We ran HSE on CaSnS$_2$ (P4/mmm) and found that its relative total energy (P21/m phase taken as zero) is -17.58 meV per atom.